First-principles data

formula & symmetry & system & theory & remark & midgap formation energy [eV] \\
\hline
As2 Ge1 O4 & P2$_1$/c, monoclinic & germanium vacancy, under the most favorable growth conditions for the defect & r²SCAN with HSE06 band edges & further charges may be stable & -0.99 \\
As4 Ga2 Si1 Zn1 & I$\bar{4}$2m, tetragonal & tin incorporated on the gallium sublattice, under the most favorable growth conditions for the defect & r²SCAN with HSE06 band edges & - & 0.49 \\
barium hexafluoroarsenate & P1, triclinic & germanium incorporated on the arsenic sublattice, 1a site, fractional coordinates 0.9, 0.67, 0.74, growth limit where the defect forms most readily & r²SCAN+rVV10 with HSE06 band edges & further charges may be stable & 0.50 \\
Cd1 Hg2 Mg1 Te4 & I$\bar{4}$2m, tetragonal & nitrogen incorporated on the tellurium sublattice, under the most favorable growth conditions for the defect & r²SCAN+rVV10 with HSE06 band edges & further charges may be stable & 3.44 \\
germanium disulfide & I$\bar{4}$2d, tetragonal & germanium self-interstitial, under the most favorable growth conditions for the defect & r²SCAN with HSE06 band edges & - & 2.07 \\
P2 S8 Zn3 & P$\bar{4}$n2, tetragonal & chlorine incorporated on the sulfur sublattice, 8i site at (0.03, 0.24, 0.37), under the growth conditions most favorable for the defect & r²SCAN with HSE06 band edges & further charges may be stable & 1.47 \\
Al4 O8 Si1 & C2/m, monoclinic & nitrogen incorporated on the oxygen sublattice, 4i site at (0.36, 0, 0.54), under the growth conditions most favorable for the defect & r²SCAN with HSE06 band edges & - & 1.76 \\
CaHAsO$_4$·H$_2$O & Pbcn, orthorhombic & silicon incorporated on the arsenic sublattice, under the most favorable growth conditions for the defect & r²SCAN+rVV10 with HSE06 band edges & further charges may be stable & 0.73 \\
CaAl2Si2-type BaMg2As2 & P-3m1 & Al on Mg's site, in the growth that favours it most & r²SCAN+rVV10 with HSE06 band edges & - & -0.14 \\
tetragonal lithium metaborate & - & zinc incorporated on the lithium sublattice, under the most favorable growth conditions for the defect & r²SCAN with HSE06 band edges & further charges may be stable & 1.50 \\
Mg1 Se2 Zn1 & Pna2$_1$, orthorhombic & antisite selenium on the zinc sublattice, under the most favorable growth conditions for the defect & r²SCAN+rVV10 with HSE06 band edges & - & 1.75 \\
In2 Mg2 Se5 & P$\bar{3}$m1, trigonal & lithium incorporated on the magnesium sublattice, under the most favorable growth conditions for the defect & r²SCAN+rVV10 with HSE06 band edges & - & 0.80 \\
Ba1 P10 & Cmc2$_1$, orthorhombic & nitrogen incorporated on the phosphorus sublattice, 4a site, fractional coordinates 0, 0.19, 0.58, growth limit where the defect forms most readily & r²SCAN with HSE06 band edges & - & 1.25 \\
Cd1 Te2 Zn1 & Cm, monoclinic & antisite tellurium on the zinc sublattice, 2a site, fractional coordinates 0.75, 0, 0.42, growth limit where the defect forms most readily & r²SCAN+rVV10 with HSE06 band edges & - & 1.27 \\
cristobalite-type BPO4 & I-4 & interstitial O, in the growth that favours it most & r²SCAN with HSE06 band edges & further charges may be stable & 3.93 \\
In3GaP4 & P-43m & In vacancy, in the growth that favours it most & r²SCAN with HSE06 band edges & further charges may be stable & 2.74 \\
Nb2O2(SO4)3 & Pna21 & interstitial H, in the growth that favours it most & r²SCAN with HSE06 band edges & - & -0.36 \\
Se1 Te1 & P1, triclinic & iodine incorporated on the selenium sublattice, 1a site, fractional coordinates 0.5, 0.23, 0.68, growth limit where the defect forms most readily & r²SCAN+rVV10 with HSE06 band edges & - & 1.54 \\
Ge2 N2 O1 & Cmc2$_1$, orthorhombic & antisite nitrogen on the germanium sublattice, in equilibrium with the host's decomposition products & r²SCAN with HSE06 band edges & - & 7.94 \\
chalcopyrite ZnSiSb$_2$ & - & aluminum incorporated on the zinc sublattice, under the most favorable growth conditions for the defect & r²SCAN+rVV10 with HSE06 band edges & - & 0.80 \\
Cd1 S5 Zn4 & P3m1, trigonal & zinc vacancy, 1b site at fractional coordinates 1/3, 2/3, 0.1, optimal growth conditions for forming this defect & r²SCAN with HSE06 band edges & further charges may be stable & 1.06 \\
Mg2 P2 Zn1 & P3m1, trigonal & antisite zinc on the phosphorus sublattice, 1a site, fractional coordinates 0, 0, 0.61, growth limit where the defect forms most readily & r²SCAN with HSE06 band edges & further charges may be stable & 2.25 \\
α-germanium & - & nickel at a substitutional site, under the most favorable growth conditions for the defect & r²SCAN with HSE06 band edges & further charges may be stable & 1.54 \\
Ag5 Ba2 La1 S6 & C2/m, monoclinic & lanthanum vacancy, under the most favorable growth conditions for the defect & r²SCAN with HSE06 band edges & further charges may be stable & 0.72 \\
rock-salt barium telluride & Fm$\bar{3}$m, cubic & barium vacancy, under the most favorable growth conditions for the defect & r²SCAN+rVV10 with HSE06 band edges & - & 1.54 \\
InGa3O6 & P-1 & Dy on In's site, in the growth that favours it most & r²SCAN with HSE06 band edges & - & 0.85 \\
As2 Sr1 Zn2 & P$\bar{3}$m1, trigonal & zinc vacancy, under the most favorable growth conditions for the defect & r²SCAN with HSE06 band edges & - & 0.55 \\
Ag2GaAlSe4 & I-4 & interstitial H, in the growth that favours it most & r²SCAN+rVV10 with HSE06 band edges & - & 1.66 \\
Cu2 Hg1 Se1 Si1 Te3 & Cm, monoclinic & copper vacancy, under the most favorable growth conditions for the defect & r²SCAN+rVV10 with HSE06 band edges & - & 0.08 \\
As4 Fe1 Si4 & P1, triclinic & tellurium incorporated on the arsenic sublattice, 1a site, fractional coordinates 0.33, 0.23, 0.77, growth limit where the defect forms most readily & r²SCAN with HSE06 band edges & further charges may be stable & 0.67 \\
CBTS & P3$_1$21, trigonal & antisite copper on the barium sublattice, under the most favorable growth conditions for the defect & r²SCAN with HSE06 band edges & - & 1.37 \\
CdBeS2 & I-42d & Be vacancy, in the growth that favours it most & r²SCAN with HSE06 band edges & - & 1.33 \\